Calculated properties

Ag₂CuPS₄ (I-4) was studied in DFT-r2SCAN, where its cell volume equals 318.7 Å³ and its number of atoms in the cell equals 16.
Within DFT-PBE, antifluorite lithium sulfide is found to have a cell volume V (12 atoms) of 185.8 Å³ and a volume per atom of 15.48 Å³.
Within DFT-r2SCAN, UWB₄ (Cmmm) (remark: doubtful) is found to have a volume of the unit cell (Z = 4) of 254.1 Å³.
Within r2SCAN+D3(BJ), C₄MnNSe₅ (C2/c) is found to have a volume of the unit cell (44 atoms) of 1090 Å³.